compound & symmetry & functional & result & expt. \\
\hline
β-lithium metatitanate & - & r²SCAN & shear modulus μ 80 GPa; elastic modulus (E) 196 GPa & - \\
CsCuSe$_{4}$ & P2$_{1}$2$_{1}$2$_{1}$ & r2SCAN+rVV10 & shear modulus μ 12.1 GPa; elastic modulus (E) 30.0 GPa; Poisson's ratio (μ) 0.24; mass per unit volume 4.95 g/cc; inverse volume compressibility 17.5 GPa; universal elastic anisotropy index 1.5 & - \\
TiFeSi & Amm2 & r²SCAN & shear modulus μ 99.6 GPa; elastic modulus (E) 247 GPa; Poisson's ratio (μ) 0.24; mass per unit volume 5.53 g/cc; inverse volume compressibility 158 GPa; universal elastic anisotropy index 1.3 & TiFeSi (ordered Fe2P-type superstructure, orthorhombic, Ima2): density 5.51 g/cm³ (X-ray density) \\
Ca$_{2}$H$_{3}$Br & P$\bar{3}$m1 & r²SCAN & shear modulus μ 29 GPa; elastic modulus (E) 72 GPa & - \\
silver antimony selenide & R$\bar{3}$m & r²SCAN & shear modulus μ 22 GPa; elastic modulus (E) 59 GPa & - \\
TlIn$_{5}$Se$_{7}$ & P2$_{1}$/m & r2SCAN+rVV10 & shear modulus μ 22 GPa; elastic modulus (E) 56 GPa & - \\
SrB2TeO6 & R-3 & r²SCAN & shear modulus μ 40.3 GPa; elastic modulus (E) 107 GPa; Poisson's ratio (μ) 0.33; mass per unit volume 4.33 g/cc; inverse volume compressibility 101 GPa; universal elastic anisotropy index 1.7 & - \\
indium & Fddd & r²SCAN & shear modulus μ 6.5 GPa; elastic modulus (E) 18.7 GPa; Poisson's ratio (μ) 0.43; mass per unit volume 7.23 g/cc; inverse volume compressibility 41.5 GPa; universal elastic anisotropy index 1.6 & In (I4/mmm): shear modulus 3.6 GPa, Poisson's ratio 0.45 (cast), bulk modulus 41.1 GPa (300 K); In (distorted ccp, I4/mmm): density 7.31 g/cm³; In (face-centred tetragonal, I4/mmm): Young's modulus 11 GPa \\